We ran r2SCAN+rVV10 on SnMgAsP (Cc, monoclinic) and found that its E_form is -0.40 eV atom⁻¹.